r2SCAN predicts that Ac₂HfS₅ in Pnma has a total magnetic moment per formula unit of 0.00 μB.